First-principles data

Within r2SCAN+D4, NH4H2PSe2 (Cmme) is found to have a total spin moment of 0.00 μB/formula unit.